We ran r2SCAN+rVV10 on the 121Sb Mössbauer spectrum of orthorhombic As5 Sb1 Y7 (Cmcm) and found that its isomer shift against InSb (Sb) is 1.50 mm/s, its quadrupole coupling (Sb) is 4.51 mm/s, its field gradient Vzz (Sb) is -10.3 ×10²¹ V/m² and its field gradient's asymmetry (Sb) is 0.96.
We ran r2SCAN on orthorhombic Fe1 Si1 Ta1 (Pnma) and found that its largest atomic moment is 2.17 μB, its magnetisation is 0.00 T, its size of the spin polarisation at Fermi level is 0.00 % and its lead of parallel spins over the best other order is -80 meV per magnetic atom.
We ran r2SCAN on trigonal Pt3 Zn2 Zr1 (P-3m1) and found that its interband ε2 (0.5 eV) is 126, its interband ε2 (0.75 eV) is 51, its interband ε2 (1 eV) is 32, its interband ε2 (1.25 eV) is 23, its interband ε2 (1.5 eV) is 22 and its interband ε2 (2 eV) is 16.
When trigonal ordered Cs0.5K0.5AgTe (P-3m1) is calculated with MS-PBEl, the volume is 36.1 Å³ per atom.
When tetragonal Ga4 Hf2 Y1 (I4/mmm) is calculated with r2SCAN, the mean interband ε2 from 800 to 2500 nm is 31.
When tetragonal La2 Ni1 Pt4 Sn3 (P-4m2) is calculated with r2SCAN, the electrons per atom (filled shells, Pt 5d) is 9.1, the band centre from the Fermi level (filled shells, Pt 5d) is -3.46 eV, the electrons per atom (filled shells, Sn 5s) is 1.4, the band centre from the Fermi level (filled shells, Sn 5s) is -8.06 eV, the electrons per atom (filled shells, Sn 5p) is 2.8 and the band centre from the Fermi level (filled shells, Sn 5p) is -3.43 eV.
When Vac(O) in pucherite (bismuth vanadium tetraoxide) (8d: 0.15, 0.31, 0.04) is calculated with r2SCAN with HSE06 band edges (remark: further charges may be stable), the zero phonon line (hole capture at charge +1) is 2.98 eV, the relaxation energy (hole capture at charge +1) is 1.06 eV, the mean phonon energy (hole capture at charge +1) is 67 meV, the lower bound on the Huang Rhys factor (hole capture at charge +1) is 15.7, the classical barrier to nonradiative capture (hole capture at charge +1) is 0.87 eV and the emission peak if radiative (hole capture at charge +1) is 1.92 eV.
When Tm(Mo) in trigonal molybdenum sulfoselenide (MoSeS) (P-3m1) is calculated with HSE06 (remark: further charges may be stable; 4f levels left out), the transition level above valence band (0/-1) is 0.23 eV and the transition level below conduction band (0/-1) is 1.03 eV.
When Ba4Zn3Ga (Pmm2) is calculated with G0W0 from r2SCAN, the lifetime of electrons at 2 eV by G0W0 is 3.0 fs, the inelastic mean free path of electrons at 2 eV by G0W0 is 1.0 nm, the inelastic mean free path of electrons at 5 eV by G0W0 is 0.41 nm, the lifetime of holes at 2 eV by G0W0 is 1.7 fs and the inelastic mean free path of holes at 2 eV by G0W0 is 0.5 nm.
We ran PBEsol on trigonal ordered Ti1.5Zr0.5BiP (P-3m1) (ordered P3m1 structure with 4% unlike-atom pairs) (remark: doubtful: a label or description may not fit the structure that was computed) and found that its energy of formation is -0.89 eV per atom.
When Nb32N3 (P2/m) is calculated with r2SCAN, the resistivity times mean free path along worst axis is 25.7 ×10⁻¹⁶ Ω m².
When monoclinic Ca5 N2 S2 (C2/m) is calculated with r2SCAN, the energy above hull is 63 meV/atom, the cohesive energy is 4.44 eV/atom and the density is 2.61 g/cm³.
When the (001) surface of MnFe4 (Fmmm) is calculated with r2SCAN, the surface energy is 2.12 J/m².
We ran HSE06 + spin-orbit coupling on the In0.375Ga0.625As0.5625Sb0.4375/InAsSb (Sb fraction 0.0625) heterojunction (substrate: InAs0.9375Sb0.0625(110)) and found that its electron barrier from the first layer into the second is -0.260 eV, its hole barrier from the first layer into the second is 0.312 eV, its computed first layer's gap is 0.155 eV and its computed second layer's gap is 0.207 eV.
When β-Sr2GeN2 is calculated with r2SCAN, the absorption of a small sphere in water (400 to 700 nm) is 4.8 μm²/μm³ and the absorption of a small sphere in water (700 to 1350 nm) is 8.3 μm²/μm³.
When n-type carriers in triclinic Ba5 N6 Ti2 (P-1) is calculated with HSE06 + spin-orbit coupling, the Seebeck coefficient at 900 K (doping 1e+18 per cm³) is -653 μV/K, the Seebeck coefficient at 900 K (doping 1e+19 per cm³) is -455 μV/K, the Seebeck coefficient at 900 K (doping 1e+20 per cm³) is -261 μV/K and the Seebeck coefficient at 900 K (doping 1e+21 per cm³) is -97 μV/K.
When the orthorhombic BaPdS2(110)/monoclinic Ga2O3(100) interface is calculated with r2SCAN+rVV10, the work of separation is 0.551 J/m², the shortest distance across is 2.96 Å and the interface dipole is -0.588 eV.
When trigonal Ba2 O1 Ti6 (P-3m1) (start: r²SCAN) is calculated with G0W0 from r2SCAN, the lifetime of electrons at 2 eV by G0W0 is 3.1 fs, the inelastic mean free path of electrons at 2 eV by G0W0 is 0.4 nm, the lifetime of holes at 2 eV by G0W0 is 1.4 fs, the inelastic mean free path of holes at 2 eV by G0W0 is 0.3 nm and the inelastic mean free path of electrons at 5 eV by G0W0 is 0.2 nm.
We ran r2SCAN on hexagonal ordered Hf2In0.5Ga0.5P (P-6m2) and found that its states at the Fermi level is 0.33 per eV per atom.
When tetragonal Au3 Ga1 Mg4 (P4/mmm) is calculated with r2SCAN, the colour CIELAB (L*) is 95, the colour CIELAB (a*) is -2, the colour CIELAB (b*) is 4 and the colour CIELAB (C*) is 4.
We ran r2SCAN on rhombohedral P1 S12 Zr7 (R-3) and found that its colour CIELAB (L*) is 67, its colour CIELAB (a*) is -4, its colour CIELAB (b*) is -2 and its colour CIELAB (C*) is 4.
We ran r2SCAN with HSE06 band edges on Hf3Be on a-SiO2 (remark: a learned potential made the glass; doubtful) and found that its hole barrier is 5.528 eV.
We ran HSE06 + spin-orbit coupling on holes in monoclinic NaSCN·2H2O (C2/c) and found that its Seebeck coefficient at 900 K (doping 1e+18 per cm³) is 766 μV/K, its Seebeck coefficient at 900 K (doping 1e+19 per cm³) is 568 μV/K, its Seebeck coefficient at 900 K (doping 1e+20 per cm³) is 370 μV/K and its Seebeck coefficient at 900 K (doping 1e+21 per cm³) is 174 μV/K.
When a (001)-oriented tetragonal Fe1 Ge1 Hf1 surface (I4/mmm) (thickness t = 13.1 Å) is calculated with BEEF-vdW (remark: doubtful: it includes the strain energy of another functional's geometry), the surface energy is 1.77 J/m².